{"compound": "MoBr3", "space_group": "#193", "method": "r²SCAN+U+rVV10", "dE_g/dP [meV/GPa]": -108, "theoretical bandgap volume deformation potential αV [eV]": 1.41, "theoretical slope of the minimum direct gap vs. ln(V/V0) [eV]": 1.33, "volume scaling exponent of the magnetic moment": 0.10, "bulk modulus −V(∂P/∂V) [GPa]": 13.1}
{"compound": "C6H15BaO13P3", "space_group": "#2", "method": "r²SCAN+rVV10", "dE_g/dP [meV/GPa]": -87.3, "theoretical bandgap volume deformation potential αV [eV]": 2.34, "theoretical slope of the minimum direct gap vs. ln(V/V0) [eV]": 2.36, "bulk modulus −V(∂P/∂V) [GPa]": 26.8}